DFT results

Crystal & Space group & Case & Functional & Remark & Result \\
\hline
Nb4 Pd4 Pt3 & C2/m, No. 12 & - & r2SCAN & - & hull distance 94 meV/atom; cohesion energy 5.89 eV/atom; DOS(E$_{F}$) 0.55 per eV per atom; band-structure Sommerfeld coefficient γ$_{band}$ 14.2 mJ/(mol K²); D$_{calc}$ 13.17 g/cm^3; ΔH$_{f}$ (incl. SOC) -0.506 eV/atom \\
Suzuki-type Li$_{6}$VCl$_{8}$ & - & - & r2SCAN+U & - & 50 K vibrational entropy 30 J/(mol K); 100 K vibrational entropy 126 J/(mol K); 200 K vibrational entropy 312 J/(mol K); 298 K vibrational entropy 444 J/(mol K); 600 K vibrational entropy 694 J/(mol K); 1000 K vibrational entropy 884 J/(mol K) \\
In1 P1 Ra1 & Pnma, No. 62 & - & r2SCAN+rVV10 & - & hull distance 0.0 meV/atom; cohesion energy 3.48 eV/atom; DOS(E$_{F}$) 0.03 per eV per atom; band-structure Sommerfeld coefficient γ$_{band}$ 0.24 mJ/(mol K²); D$_{calc}$ 6.48 g/cm^3; ΔH$_{f}$ (incl. SOC) -0.864 eV/atom \\
C2 La1 Ru1 & P4$_{1}$, No. 76 & - & PBEsol+DMFT & - & Sommerfeld parameter γ 3.796 mJ/(mol K²) \\
Co6 Ga1 In3 Rh2 Ti4 & R$\bar{3}$m, No. 166 & double counting: fixed, bands: r2scan, kelvin: 600 & r2SCAN+DMFT at 600 K with a fixed double counting & - & smaller of the magnetic-ion shares of the valence and conduction band edge states in DMFT, taken as 0 when no gap exists or a wide band sets it 0.00 %; electronic heat capacity coefficient by DMFT 80 mJ/(mol K²) \\
Ca5 Pd1 Pt4 & P4/mmm, No. 123 & - & r2SCAN & - & hull distance 41 meV/atom; cohesion energy 4.60 eV/atom; DOS(E$_{F}$) 0.19 per eV per atom; band-structure Sommerfeld coefficient γ$_{band}$ 4.5 mJ/(mol K²); D$_{calc}$ 8.62 g/cm^3; ΔH$_{f}$ (incl. SOC) -0.820 eV/atom \\
Al6 Be2 Ru3 Sc1 & P6/mmm, No. 191 & - & r2SCAN, harmonic & - & ratio of upper to lower edge energy of the lowest-energy phonon gap with the r2SCAN meta-GGA (taken as 1 if gapless) 1.08; DFT-r2SCAN zero point energy 52.0 meV/atom; r2SCAN vibrational entropy at 298 K 270 J/(mol K) \\
cadmium diphosphide (CdP2) & Pna2$_{1}$, No. 33 & - & r2SCAN+rVV10, harmonic & - & ratio of upper to lower edge energy of the lowest-energy phonon gap with the r2SCAN meta-GGA (taken as 1 if gapless) 1.06; DFT-r2SCAN zero point energy 44.0 meV/atom; r2SCAN vibrational entropy at 298 K 87.9 J/(mol K) \\
Al2 Au10 Ba1 & Fmmm, No. 69 & - & r2SCAN & - & hull distance 18 meV/atom; cohesion energy 3.71 eV/atom; DOS(E$_{F}$) 0.23 per eV per atom; band-structure Sommerfeld coefficient γ$_{band}$ 7.2 mJ/(mol K²); D$_{calc}$ 14.23 g/cm^3; ΔH$_{f}$ (incl. SOC) -0.369 eV/atom \\
non-crystalline Fe-Al-B-Si (19 at.% Al, 14 at.% B and 7 at.% Si, balance Fe) & - & - & r2SCAN & a learned potential made the glass & lattice vibrational entropy at 300 K 2.92 k_B per atom; ZPE 49.9 meV/atom \\
Ni1 Si1 Zn1 & P4/nmm, No. 129 & - & r2SCAN & - & hull distance 114 meV/atom; cohesion energy 3.83 eV/atom; DOS(E$_{F}$) 0.47 per eV per atom; band-structure Sommerfeld coefficient γ$_{band}$ 3.30 mJ/(mol K²); D$_{calc}$ 6.39 g/cm^3 \\
Co6 Nb2 Ta5 & R$\bar{3}$m, No. 166 & - & r2SCAN & - & hull distance 47 meV/atom; cohesion energy 6.37 eV/atom; DOS(E$_{F}$) 0.99 per eV per atom; band-structure Sommerfeld coefficient γ$_{band}$ 30.3 mJ/(mol K²); D$_{calc}$ 13.02 g/cm^3; ΔH$_{f}$ (incl. SOC) -0.140 eV/atom \\
Ca3 Ge7 Ni2 & Cmmm, No. 65 & - & r2SCAN & - & hull distance 71 meV/atom; cohesion energy 4.01 eV/atom; DOS(E$_{F}$) 0.45 per eV per atom; band-structure Sommerfeld coefficient γ$_{band}$ 12.8 mJ/(mol K²); D$_{calc}$ 5.48 g/cm^3 \\
Mn1 N2 Ra1 & Cmce, No. 64 & - & r2SCAN & - & hull distance 0.0 meV/atom; cohesion energy 4.29 eV/atom; DOS(E$_{F}$) 0.28 per eV per atom; band-structure Sommerfeld coefficient γ$_{band}$ 2.68 mJ/(mol K²); D$_{calc}$ 7.52 g/cm^3; ΔH$_{f}$ (incl. SOC) -0.725 eV/atom \\
Au1 P1 Pt5 & P4/mmm, No. 123 & - & r2SCAN & - & hull distance 28 meV/atom; cohesion energy 5.22 eV/atom; DOS(E$_{F}$) 0.63 per eV per atom; band-structure Sommerfeld coefficient γ$_{band}$ 10.43 mJ/(mol K²); D$_{calc}$ 18.3 g/cm^3; ΔH$_{f}$ (incl. SOC) -0.173 eV/atom \\
In2 La1 Pt4 Y1 & P$\bar{6}$m2, No. 187 & - & r2SCAN & - & hull distance 10 meV/atom; cohesion energy 5.49 eV/atom; DOS(E$_{F}$) 0.49 per eV per atom; band-structure Sommerfeld coefficient γ$_{band}$ 9.20 mJ/(mol K²); D$_{calc}$ 12.17 g/cm^3; ΔH$_{f}$ (incl. SOC) -1.005 eV/atom \\
Fe4 Ge6 Mg1 & I$\bar{4}$2m, No. 121 & - & r2SCAN & - & hull distance 138 meV/atom; cohesion energy 3.91 eV/atom; DOS(E$_{F}$) 0.13 per eV per atom; band-structure Sommerfeld coefficient γ$_{band}$ 3.5 mJ/(mol K²); D$_{calc}$ 6.76 g/cm^3 \\
Ni4 Pd4 Pt1 & I4/mmm, No. 139 & - & PBEsol+DMFT & - & Sommerfeld parameter γ 106.92 mJ/(mol K²) \\
Hf1 Li1 Pd6 & P4/mmm, No. 123 & - & r2SCAN & - & hull distance 14 meV/atom; cohesion energy 4.64 eV/atom; DOS(E$_{F}$) 0.83 per eV per atom; band-structure Sommerfeld coefficient γ$_{band}$ 15.76 mJ/(mol K²); D$_{calc}$ 11.26 g/cm^3; ΔH$_{f}$ (incl. SOC) -0.575 eV/atom \\
ordered Pt$_{3}$In$_{0.75}$Al$_{0.25}$ & P4/mmm, No. 123 & - & r2SCAN & - & hull distance 6 meV/atom; cohesion energy 5.44 eV/atom; DOS(E$_{F}$) 0.76 per eV per atom; band-structure Sommerfeld coefficient γ$_{band}$ 7.12 mJ/(mol K²); D$_{calc}$ 17.8 g/cm^3; ΔH$_{f}$ (incl. SOC) -0.472 eV/atom \\
Cr1 Mg6 O8 V1 & P4/mmm, No. 123 & - & r2SCAN+U & - & hull distance 79 meV/atom; DOS(E$_{F}$) 0.07 per eV per atom; band-structure Sommerfeld coefficient γ$_{band}$ 2.6 mJ/(mol K²); D$_{calc}$ 4.09 g/cm^3 \\
B9 Mg1 N1 & R$\bar{3}$m, No. 166 & - & r2SCAN & - & heat capacity C$_{v}$ at 50 K 6 J/(mol K); heat capacity C$_{v}$ at 100 K 23 J/(mol K); heat capacity C$_{v}$ at 200 K 74 J/(mol K); heat capacity C$_{v}$ at 298 K 125 J/(mol K); heat capacity C$_{v}$ at 600 K 214 J/(mol K); heat capacity C$_{v}$ at 1000 K 250 J/(mol K) \\
amorphous Si91Zr9 oxide & - & - & r2SCAN+rVV10 & a learned potential made the glass; the cells have voids & lattice vibrational entropy at 300 K 1.73 k_B per atom; ZPE 102 meV/atom \\
Sc1 W4 Y1 & F$\bar{4}$3m, No. 216 & - & r2SCAN & - & hull distance 161 meV/atom; cohesion energy 6.51 eV/atom; DOS(E$_{F}$) 1.04 per eV per atom; band-structure Sommerfeld coefficient γ$_{band}$ 14.76 mJ/(mol K²); D$_{calc}$ 12.56 g/cm^3; ΔH$_{f}$ (incl. SOC) 0.172 eV/atom \\
Cr1 Fe1 Ir6 & Pmma, No. 51 & (2+2) SL & PBEsol+DMFT & not the ground state & Sommerfeld parameter γ 35.320 mJ/(mol K²) \\
Cd4 Na1 Pd3 Tl1 & P6/mmm, No. 191 & element: Na & a learned potential, harmonic, on a structure that the potential relaxed and DFT didn't & - & upper edge divided by lower edge of the lowest-frequency gap in the phonon spectrum computed with a machine-learning force field (1 without a gap) 1; zero-point vibrational energy (ZPVE) from a machine-learning interatomic potential 19.7 meV/atom; vibrational entropy at 298 K from a machine-learning potential 409.5 J/(mol K); sodium phonon band centre from a machine-learned interatomic potential 100 cm⁻¹ \\
Cu1 Pd2 V1 & F222, No. 22 & - & PBEsol+DMFT & - & Sommerfeld parameter γ 26.576 mJ/(mol K²) \\
Be1 Hg1 Se2 & Pna2$_{1}$, No. 33 & - & PET-MAD, harmonic, on a structure that the potential relaxed and DFT didn't & - & upper edge divided by lower edge of the lowest-frequency gap in the phonon spectrum computed with a machine-learning force field (1 without a gap) 1.19; zero-point vibrational energy (ZPVE) from a machine-learning interatomic potential 38.4 meV/atom; vibrational entropy at 298 K from a machine-learning potential 141.2 J/(mol K) \\
Bi2 Cu1 O6 Pt1 & P2$_{1}$/c, No. 14 & - & r2SCAN & - & 50 K vibrational entropy 27 J/(mol K); 100 K vibrational entropy 75 J/(mol K); 200 K vibrational entropy 165 J/(mol K); 298 K vibrational entropy 239 J/(mol K); 600 K vibrational entropy 394 J/(mol K); 1000 K vibrational entropy 517 J/(mol K) \\
Ca2 Co1 Ni2 & Immm, No. 71 & - & r2SCAN & - & hull distance 71 meV/atom; cohesion energy 3.66 eV/atom; DOS(E$_{F}$) 0.60 per eV per atom; band-structure Sommerfeld coefficient γ$_{band}$ 7.10 mJ/(mol K²); D$_{calc}$ 4.65 g/cm^3 \\
Mg3 Ti1 Zr12 & P4/mmm, No. 123 & - & r2SCAN & - & hull distance 60 meV/atom; cohesion energy 4.83 eV/atom; DOS(E$_{F}$) 1.09 per eV per atom; band-structure Sommerfeld coefficient γ$_{band}$ 41.3 mJ/(mol K²); D$_{calc}$ 5.64 g/cm^3 \\
Ce1 Pa1 Se4 & P4/mmm, No. 123 & - & r2SCAN+rVV10 & - & hull distance 40 meV/atom; cohesion energy 5.44 eV/atom; DOS(E$_{F}$) 0.41 per eV per atom; band-structure Sommerfeld coefficient γ$_{band}$ 5.76 mJ/(mol K²); D$_{calc}$ 7.07 g/cm^3; ΔH$_{f}$ (incl. SOC) -1.778 eV/atom \\